{"formula": "TmMn6Fe6", "sg": "Cm", "xc": "r²SCAN", "volume of the conventional unit cell [Å³]": 360.1, "number of formula units Z": 2}
{"formula": "La3Ag2Au2Sn4", "sg": "Imm2", "xc": "PBEsol", "conventional cell volume (Z = 2) [Å³]": 534.3}
{"formula": "PbGaAlS4", "sg": "P4/nbm", "xc": "PET-OMAD-S (machine-learned potential)", "unit cell volume [Å³]": 316.6, "number of formula units Z": 2}
{"formula": "Zr4Mo", "sg": "C2/m", "xc": "SOGGA", "unit cell volume (10 atoms) [Å³]": 203.9}
{"formula": "O'3-NaNiO2", "sg": "C2/m", "xc": "PET-OMat-S (machine-learned potential)", "unit cell volume [Å³]": 81.80, "number of atoms in the cell": 8, "volume per atom [Å³]": 10.22}
{"formula": "Zr3S2Se2Te2", "sg": "P3m1", "xc": "BEEF-vdW", "volume of the conventional unit cell (Z = 1) [Å³]": 256.9}
{"formula": "Rh2ZrSi", "sg": "Cmcm", "xc": "r²SCAN", "unit cell volume (16 atoms) [Å³]": 245.4}
{"formula": "Sn2TeSe", "sg": "P4/mmm", "xc": "SevenNet-l3i5 (machine-learned potential)", "unit cell volume (4 atoms) [Å³]": 121.2}
{"formula": "Cs2Mo3O10", "sg": "C2/c", "xc": "HSE06", "unit cell volume (Z = 4) [Å³]": 1206}
{"formula": "TaW2C2", "sg": "R-3m", "xc": "PBEsol", "volume of the unit cell (hexagonal axes, 15 atoms) [Å³]": 176.9}
{"formula": "Ag2CuAl", "sg": "P4mm", "xc": "r²SCAN", "unit-cell volume [Å³]": 60.51, "number of formula units Z": 1, "volume per atom [Å³]": 15.13}
{"formula": "IrPb", "sg": "Cmcm", "xc": "rev-vdW-DF2", "volume of the unit cell (Z = 4) [Å³]": 176.5, "volume per atom [Å³]": 22.06}
{"formula": "cubic niobium(IV) carbide", "xc": "PBEsol", "conventional cell volume [Å³]": 88.00, "number of formula units Z": 4}
{"formula": "Sr2V2O5", "sg": "P4/mmm", "xc": "r²SCAN", "unit-cell volume [Å³]": 113.4, "number of atoms in the cell": 9}
{"formula": "LaAg8In3", "sg": "I4_1/amd", "xc": "r²SCAN", "conventional cell volume [Å³]": 994.1, "number of formula units Z": 4}
{"formula": "CsLi2F3", "sg": "I4/mmm", "xc": "PET-MAD-S 1.6+D3(BJ) (machine-learned potential)", "volume of the unit cell (12 atoms) [Å³]": 158.0, "volume per atom [Å³]": 13.16}
{"formula": "HgMo2Te4", "sg": "P-3m1", "xc": "r2SCAN+rVV10", "cell volume [Å³]": 365.1, "number of formula units Z": 2}
{"formula": "VSnO4", "sg": "Cmmm", "xc": "PBEsol+U", "conventional cell volume (12 atoms) [Å³]": 132.6, "volume per atom [Å³]": 11.05}
{"formula": "MgAu5Sn", "sg": "P4/mmm", "xc": "PBEsol", "volume of the unit cell (Z = 1) [Å³]": 132.5, "volume per atom [Å³]": 18.93}
{"formula": "BaCaLa6Cu4N8", "sg": "Amm2", "xc": "r²SCAN", "unit cell volume (40 atoms) [Å³]": 704.0}
{"formula": "PbSiCSn", "sg": "Pmm2", "xc": "rev-vdW-DF2", "unit cell volume (Z = 1) [Å³]": 90.90}
{"formula": "Mo3W3Al8", "sg": "Amm2", "xc": "r²SCAN", "unit-cell volume [Å³]": 425.9, "number of atoms in the cell": 28}
{"formula": "Cs3Bi2Cu3O6", "sg": "R-3m", "xc": "r2SCAN+rVV10", "unit cell volume (hexagonal axes) [Å³]": 940.0, "number of formula units Z": 3}
{"formula": "CdHgI4", "sg": "P-4m2", "xc": "PBE+D3", "unit-cell volume [Å³]": 249.3, "number of formula units Z": 1}